When Rh₂ZnIn₂ (space group P4/mbm) is calculated with DFT-r2SCAN, the elastic constant C11 is 181 GPa, the elastic constant C12 is 131 GPa, the elastic constant C13 is 112 GPa, the elastic constant C33 is 197 GPa, the elastic constant C44 is 64.1 GPa and the elastic constant C66 is 62.8 GPa.